{"formula": "Zn2SnGeBi4", "sg": "I-4", "xc": "GGA-PBEsol", "volume of the unit cell (16 atoms) [Å³]": 522.2, "volume per atom [Å³]": 32.64}